DFT results

Crystal; Symmetry; Theory; Remark; Result
GaAlSe3; Cm; r2SCAN+rVV10; -; "volume of the conventional unit cell 247.2 Å³; number of formula units Z 2"
Sb2Se2Te; R-3m; r2SCAN+D4; -; conventional cell volume (hexagonal axes, 15 atoms) 435.1 Å³
MnTe; Fm-3m; r²SCAN; doubtful; "cell volume 202.6 Å³; number of atoms in the cell 8"
Bi2ZnB2O7; Pba2; r²SCAN; -; conventional cell volume (48 atoms) 584.6 Å³
WO3; P21/c; r2SCAN+SOC; -; "volume of the conventional unit cell 212.0 Å³; number of atoms in the cell 16"
SrZn15SeS15; Pmc21; r2SCANh; -; unit-cell volume (64 atoms) 1314 Å³
Hf4Ni3Ir; Pmm2; r²SCAN; -; "unit cell volume (Z = 1) 132.6 Å³; volume per atom 16.57 Å³"
ordered BaZr0.125Ti0.875O3; I4mm; r²SCAN; -; "cell volume 1054 Å³; number of atoms in the cell 80"
MgCu5; P-62m; HSEsol; -; unit cell volume (Z = 1) 75.11 Å³
Hf4C3N; Pm-3m; WC; -; unit cell volume (8 atoms) 96.59 Å³
Zr3TaMo8; R3m; GGA-PBEsol; -; "conventional cell volume (hexagonal axes, Z = 3) 630.3 Å³; volume per atom 17.51 Å³"
GaAl3O6; P-1; HSE; -; "cell volume V 191.8 Å³; number of formula units Z 2; volume per atom 9.590 Å³"
NiAs-type VTe; P6_3/mmc; GGA-PBE; -; "unit cell volume 87.32 Å³; number of formula units Z 2"
ordered Cd0.5Zn0.5Se0.875Te0.125; P3m1; BLYP; -; "conventional cell volume 455.0 Å³; number of atoms in the cell 16"
VGe; P213; HSE; -; "volume of the unit cell (Z = 4) 111.8 Å³; volume per atom 13.97 Å³"
La5Si2Bi2; Cmce; r2SCAN+rVV10; -; cell volume (36 atoms) 1113 Å³